Calculated properties

DFT-HSE06 run on Tl3TbAs2O6 (space group P-3m1) (remark: 4f levels left out) finished: calculated least direct gap = 3.52 eV, calculated band gap with spin-orbit coupling = 3.23 eV, calculated least direct gap with spin-orbit coupling = 3.34 eV
DFT-HSE06 run on YCuSnSe3 (space group P2_1/m) finished: calculated least direct gap = 1.86 eV, calculated band gap with spin-orbit coupling = 1.70 eV, calculated least direct gap with spin-orbit coupling = 1.84 eV
DFT-HSE06 run on AgPSe3F6 (space group C2/m) finished: calculated least direct gap = 2.87 eV, calculated band gap with spin-orbit coupling = 2.83 eV
DFT-r2SCAN run on KBeGaAs2 (space group C2/m) finished: calculated least direct gap = 1.21 eV
DFT-HSE06 run on TaNbPt2Ga2 (space group Pm) finished: calculated least direct gap = 1.26 eV, calculated band gap with spin-orbit coupling = 1.14 eV, calculated least direct gap with spin-orbit coupling = 1.14 eV
r²SCAN0 run on TaCl5 (space group C2/m) finished: calculated least direct gap = 5.05 eV
DFT-HSE06 run on C16H16Cl2N2O3 (space group P-1) finished: calculated least direct gap = 3.60 eV, calculated band gap with spin-orbit coupling = 3.57 eV
r²SCANh run on Sr2P2S6 (space group P2_1/c) finished: calculated least direct gap = 4.25 eV, density = 2.95 g/cm³, energy above competing phases = -63 meV/atom
DFT-HSE06 run on Cs2LiPa2Se6 (space group C2/m) finished: calculated least direct gap = 1.07 eV
DFT-HSE06 run on scheelite-type LiBiMo2O8 (space group I-4) finished: calculated least direct gap = 4.08 eV, calculated band gap with spin-orbit coupling = 3.18 eV, calculated least direct gap with spin-orbit coupling = 3.65 eV
B3LYP run on SnF4 (space group I4/mmm) finished: calculated least direct gap = 5.97 eV
DFT-HSE06 run on RbLiCdO2 (space group C2/m) finished: calculated least direct gap = 2.68 eV
DFT-HSE06 run on Ag2CdGeTe4 (space group I-4) finished: calculated least direct gap = 0.81 eV, calculated band gap with spin-orbit coupling = 0.56 eV
r²SCAN+U run on NaCrTi2O6 (space group C2/c) finished: calculated least direct gap = 2.89 eV
DFT-HSE06 run on C18H14ClNO4 (space group P-1) finished: calculated least direct gap = 4.21 eV, calculated band gap with spin-orbit coupling = 4.21 eV
DFT-HSE06 run on NaBBr3 (space group P21/c) finished: calculated least direct gap = 5.79 eV, calculated band gap with spin-orbit coupling = 5.56 eV